| Compound | Symmetry | System | Method | Result |
|---|---|---|---|---|
| tetragonal RbCoO$_{2}$ | No. 122 | - | r²SCAN+U | energy offset ΔE to the next same-spin valence band 0.68 eV |
| orthorhombic YFe$_{6}$Ga$_{6}$ | No. 71 | neutral Ga vacancy (site 3 of 3), supercell of 26 atoms | PBEsol+DMFT | max. long-lived d moment (PM state) 1.544 Bohr magnetons; highest instantaneous on-site magnetic moment of the d electrons 2.214 Bohr magnetons |
| orthorhombic Na$_{2}$PtO$_{2}$ | No. 71 | temperature: 300 K | DFT-r2SCAN | third-order force as a percentage of the second-order force for classical thermal displacements 20; percentage contribution of four-phonon processes to the scattering of heat-carrying phonons 13; coherence contribution to lattice thermal conductivity in percent 1 |
| monoclinic CaPuO$_{2}$Br | No. 11 | - | DFT-r2SCAN | energy above the hull (EAH) 27 meV per atom; cohesive energy (E$_{coh}$) 5.50 eV/atom; density 6.16 g/cm3; ΔE$_{f}$ with SOC -3.009 eV/atom |
| monoclinic LiMoO$_{2}$(AsO$_{4}$) | No. 4 | - | DFT-r2SCAN | effective mass m$_{n}$* for electrons 4° away from [101] 1.8 m_0; conduction-band effective mass along b 2.5 m_0; m$_{e}$* at 26° from a 5.7 m_0 |
| orthorhombic In$_{2}$Po$_{3}$ | No. 44 | - | r²SCAN+rVV10 | average In Bader charge 0.61 e; average Po Bader charge -0.41 e |
| orthorhombic Y$_{6}$Ni$_{2}$Ir | No. 71 | - | DFT-r2SCAN | L* 79; a* value 0.00; CIE 1976 b* coordinate 3; CIELAB chroma 3 |
| hexagonal SrRh$_{3}$Ga$_{2}$ | No. 191 | - | DFT-PBEsol | density 8.559 g/cm3; average nearest-neighbor distance 2.623 Å; cell parameter a 5.620 Å; unit-cell parameter c 3.800 Å; mean bond length between the Rh site and its 8 nearest neighbours 2.654 Å |
| Ag3Te2Se4 | C2/m | - | r²SCAN+rVV10 | ρλ figure of merit along the worst transport axis 119 ×10⁻¹⁶ Ω m² |
| MgNiRuGe | F-43m | - | DFT-r2SCAN | shortest Mg–Ni bond length 2.57 Å; shortest Mg–Ru bond length 2.57 Å; shortest Ni–Ge bond length 2.57 Å |
| tetragonal CuGa$_{2}$AsS$_{2}$ | No. 119 | - | DFT-r2SCAN | density 4.740 g/cm3; average nearest-neighbor distance 2.333 Å; cell parameter a 3.843 Å; unit-cell parameter c 16.23 Å; mean bond length between the S site and its 4 nearest neighbours 2.322 Å |
| hexagonal Tb$_{5}$Si$_{3}$C | No. 193 | - | DFT-r2SCAN | EFG tensor eigenvalue V$_{zz}$ for Si 3.97 ×10²¹ V/m²; silicon electric field gradient (EFG) asymmetry parameter 0.22; EFG tensor eigenvalue V$_{zz}$ for C -1.22 ×10²¹ V/m²; carbon electric field gradient (EFG) asymmetry parameter 0.00 |
| BaZn2 | C2/c | - | DFT-r2SCAN | interband part of Im ε(ω) at a photon energy of 3 eV 11; interband part of Im ε(ω) at a photon energy of 5 eV 3.8 |
| (001)-oriented orthorhombic Sc$_{2}$InN$_{3}$ surface | No. 63 | 4.5 Å thick layer | DFT-r2SCAN | conduction band minimum below the vacuum level 2.38 eV |
| hexagonal Cs$_{6}$AmS$_{4}$ | No. 186 | - | r²SCAN+rVV10 | energy above the hull (EAH) 22 meV per atom; cohesive energy (E$_{coh}$) 3.22 eV/atom; density 4.44 g/cm3; ΔE$_{f}$ with SOC -1.432 eV/atom |
| tetragonal SrCuAuSn$_{2}$ | No. 119 | - | DFT-r2SCAN | λ at the reflectance dip 700 nm; reflectance at the local minimum of the reflection spectrum 38 % |
| hexagonal La$_{3}$FeAlS$_{7}$ | No. 173 | - | DFT-r2SCAN | shortest Al–S bond length 2.22 Å; shortest Fe–S bond length 2.52 Å; shortest La–S bond length 2.88 Å |
| He | Fm-3m | at 4 GPa | mTASK | CBM effective mass 0.81 m_0 |
| trigonal Na$_{2}$Sn(PO$_{4}$)$_{2}$ | No. 147 | - | r²SCAN shifted to the HSE06 gap | static refractive index n(0) 1.57; ε$_{∞}$ 2.48; optical constant n at 589 nm 1.59; long-wavelength birefringence 0.016; 589 nm birefringence 0.018; Abbe number 64 |
| CeCo4B4 | P42/nmc | - | DFT-r2SCAN | unscreened free-carrier plasma energy ħω_p 2.10 eV; minimum unscreened plasma energy over polarizations 1.60 eV; first (lowest) plasmon energy 17.81 eV; solar absorptance α$_{s}$ (opaque) 43 %; luminous transmittance of a 10 nm thick film 19 %; energy width ΔE of the hyperbolic window 0.00 eV |
| rhombohedral YNi$_{3}$Ga$_{9}$ | No. 155 | - | r²SCAN+U | magnetization M 0.00 μB/atom |
| hexagonal KAgTe | No. 194 | - | r²SCAN+rVV10 | maximum phonon frequency 164 1/cm; frequency of the uppermost LO branch as q → 0 160 1/cm; ⟨ω$_{ph}$⟩ 96 1/cm; Θ$_{D}$ from the first moment of the phonon DOS 183 K; widest phononic band gap 0 1/cm; energy of zero-point lattice vibrations 17.8 meV per atom |
| cubic NaCaPt$_{4}$ | No. 216 | - | Eliashberg theory (on r²SCAN's linear response, with PBEsol's spin-orbit correction) | Sommerfeld coefficient γ (r2SCAN, SOC-corrected where applicable) 4.57 mJ/(mol K²); superconducting transition temperature from anisotropic Eliashberg theory in r2SCAN, including any correction for spin-orbit coupling 0.0 K; electron-phonon mass enhancement parameter λ 0.20; isotropic Migdal–Eliashberg critical temperature 0.0 K; λ⟨ω²⟩ (r2SCAN, with any SOC correction) 32 meV²; logarithmic moment ω$_{log}$ of the Eliashberg spectral function at the r2SCAN level, after any spin-orbit correction 11.6 meV |
| chalcopyrite-type zinc silicon diphosphide | - | Zn-on-Si antisite defect, defect formation energy minimized over growth conditions | r²SCAN with HSE06 band edges | midgap formation energy 0.89 eV |